DFT results

EuMn<sub>2</sub>Sb<sub>2</sub> (europium manganese antimonide) (P3m1, no. 156) | r2SCAN meta-GGA | cell volume V: 136.2 Å³ | number of atoms in the cell: 5
Y<sub>2</sub>FeCo<sub>3</sub> intermetallic (P6<sub>3</sub>/mmc, no. 194) | DFT (PBEsol) | unit-cell volume (Z = 2): 178.4 Å³